weberite calcium pyroantimonate, point defect Sb_Ca, site 4a at 0 0 0, in the growth that favours it most | r2SCAN with HSE06 band edges (remark: further charges may be stable) | formation energy with Fermi level at valence band top (charge +3): -5.38 eV | formation energy with Fermi level at valence band top (charge +2): -3.67 eV | formation energy with Fermi level at valence band top (charge +1): -2.01 eV
HgGa4Sb4Te in R3m, No. 160, point defect N_Te, in the growth that favours it most | r2SCAN+rVV10 with HSE06 band edges | formation energy with Fermi level at valence band top (charge 0): 2.83 eV | formation energy with Fermi level at valence band top (charge -1): 2.85 eV